{"compound": "half-Heusler HfNiSi", "method": "GGA-PBEsol", "unit cell volume [Å³]": 188.6, "number of atoms in the cell": 12, "volume per atom [Å³]": 15.71}
{"compound": "Y6InSe3", "space_group": "P21/m", "method": "r2SCAN+rVV10", "conventional cell volume (20 atoms) [Å³]": 537.4, "volume per atom [Å³]": 26.87}
{"compound": "beta-molybdenum disilicide", "space_group": "P6222", "method": "rSCAN", "volume of the conventional unit cell [Å³]": 120.1, "number of formula units Z": 3}
{"compound": "CdHg2Te3", "space_group": "P-3m1", "method": "MACE-MPA-0 (machine-learned potential)", "unit cell volume [Å³]": 176.3, "number of atoms in the cell": 6}
{"compound": "BaTe4O9", "space_group": "C2/c", "method": "PBE0", "conventional cell volume [Å³]": 1953, "number of formula units Z": 8}
{"compound": "K2CuAgHf2S6", "space_group": "Amm2", "method": "GGA-PBEsol", "cell volume (Z = 2) [Å³]": 512.8}
{"compound": "Ca4ScO4N", "space_group": "I4/mmm", "method": "r2SCANh", "cell volume (Z = 2) [Å³]": 263.6}
{"compound": "NaCr2O4", "space_group": "P-3", "method": "r²SCAN", "unit-cell volume [Å³]": 206.0, "number of formula units Z": 3}
{"compound": "Ag4Zn2InGa", "space_group": "Cmmm", "method": "r2SCAN+SOC", "volume of the unit cell [Å³]": 272.1, "number of formula units Z": 2}
{"compound": "CuCoTiSe4", "space_group": "Imma", "method": "GGA-PBEsol", "volume of the conventional unit cell (28 atoms) [Å³]": 521.6}
{"compound": "Th3Pt", "space_group": "Pnma", "method": "r²SCAN", "unit cell volume [Å³]": 467.5, "number of formula units Z": 4}
{"compound": "maricite-type AgMnVO4", "method": "r2SCAN+U", "volume of the conventional unit cell [Å³]": 350.3, "number of formula units Z": 4}
{"compound": "NaNbS6", "space_group": "Cc", "method": "r2SCAN+rVV10", "cell volume (32 atoms) [Å³]": 667.8, "volume per atom [Å³]": 20.87}
{"compound": "MnCoAlB2", "space_group": "Cmcm", "method": "r²SCAN", "unit cell volume (20 atoms) [Å³]": 184.0}
{"compound": "Ga2Al10As3P5Sb4", "space_group": "Cm", "method": "GGA-PBEsol", "volume of the conventional unit cell [Å³]": 1142, "number of formula units Z": 2}
{"compound": "Pt3Ag2Au3B", "space_group": "P-62m", "method": "r²SCAN", "unit cell volume [Å³]": 141.0, "number of atoms in the cell": 9}
{"compound": "Ti3NiGa2", "space_group": "P4/mmm", "method": "r²SCAN", "volume of the unit cell (6 atoms) [Å³]": 88.50, "volume per atom [Å³]": 14.75}
{"compound": "C5H4N2S2", "space_group": "P21/m", "method": "MACE-MPA-0+D3(BJ) (machine-learned potential)", "unit-cell volume [Å³]": 331.3, "number of formula units Z": 2, "volume per atom [Å³]": 12.74}
{"compound": "U3Be2", "space_group": "P6/mmm", "method": "r²SCAN", "unit-cell volume (10 atoms) [Å³]": 153.0}
{"compound": "Li4OBr2", "space_group": "I4/mmm", "method": "GGA-PBEsol", "unit cell volume (Z = 2) [Å³]": 205.2}
{"compound": "K3Ce2PaS6", "space_group": "C2/m", "method": "r2SCAN+rVV10", "cell volume [Å³]": 657.6, "number of formula units Z": 2}
{"compound": "La4C4SO3", "space_group": "Cm", "method": "MACE-MPA-0+D3(BJ) (machine-learned potential)", "unit cell volume (24 atoms) [Å³]": 454.9, "volume per atom [Å³]": 18.95}
{"compound": "BaSrTi2O6", "space_group": "Fm-3m", "method": "GGA-PBE", "volume of the unit cell [Å³]": 507.9, "number of atoms in the cell": 40}
{"compound": "Ru12Al2Ge", "space_group": "I4/m", "method": "PET-OMat-S (machine-learned potential)", "cell volume V (30 atoms) [Å³]": 417.9}
{"compound": "Zn5Te4S", "space_group": "I-4", "method": "r²SCAN", "volume of the unit cell [Å³]": 530.4, "number of atoms in the cell": 20}
{"compound": "C14 Be2Mo", "method": "PET-OMAD-S (machine-learned potential)", "unit cell volume [Å³]": 122.5, "number of atoms in the cell": 12}
{"compound": "MoVB4", "space_group": "Immm", "method": "HISS", "volume of the conventional unit cell [Å³]": 96.37, "number of formula units Z": 2}
{"compound": "Al5PAsSb3", "space_group": "R3m", "method": "GGA-PBEsol", "unit cell volume (hexagonal axes, 30 atoms) [Å³]": 780.4}
{"compound": "Cu3Ga2", "space_group": "C2/m", "method": "GGA-PBEsol", "cell volume V (10 atoms) [Å³]": 126.9}
{"compound": "Fe2Co3PtNi2", "space_group": "Cmmm", "method": "GGA-PBEsol", "unit cell volume (Z = 2) [Å³]": 180.2}
{"compound": "CdAuSb", "space_group": "P4/nmm", "method": "MACE-MPA-0 (machine-learned potential)", "conventional cell volume [Å³]": 155.9, "number of atoms in the cell": 6}
{"compound": "Pb3S2Br2", "space_group": "C2/m", "method": "mBEEF", "conventional cell volume (14 atoms) [Å³]": 471.5, "volume per atom [Å³]": 33.68}